We ran HSE06 on B substituting for Si at the C49-TiSi2(131)/Si(111) interface (1.3×10¹⁴ per cm²) (remark: another sort of site lies lower; an idealized interface; the same calculation in r2SCAN failed its lab check) and found that its energy with respect to the main interfacial site when replacing Si in the silicon interior is 0.74 eV, its energy difference ΔE (substitutional site in the 3rd Si atomic plane minus main interfacial site) is 0.41 eV, its interstitial site energy at the interface, referenced to the main interface site is -0.23 eV, its layer-resolved impurity site energy, silicon site, atomic layer 2 of C49-TiSi2, vs. main interface site is 0.00 eV and its segregation-profile energy at the Si site in the bulk-like region of C49-TiSi2, zero at the main interface site is 0.02 eV.

We ran r²SCAN on Ga in place of Si at the interface of SiO2 on Si(001), model with a dimer (1.69×10¹⁴ per cm²) (remark: a nearly equal site gives another shift; energies inside the insulator are largely the cost of charging the slab; an idealized interface; this method failed its lab check) and found that its energy with respect to the main interfacial site when replacing Si in the silicon interior is 0.05 eV, its energy at the substitutional site in the sixth Si atomic layer relative to the main interface site is 0.04 eV, its energy difference ΔE (substitutional site in the 3rd Si atomic plane minus main interfacial site) is 0.00 eV, its E_rel (substitutional, Si atomic layer 2, main interface site = 0) is 0.03 eV, its energy on the substitutional site in the first atomic layer of Si relative to the main interface site is 0.46 eV and its relative energy (Si site in bulk-like SiO2 vs. main interface site) is 4.63 eV.